DFT results

Task: estimate the DFT-r2SCAN result for ScSnIO6 (P312).
Answer: me* 0.61 m_0

Q: What does GLLB-SC give for SrCaSnPbTe4 (P2/m) (uniaxially strained by +2% along [010])?
A: The me* is 0.24 m_0.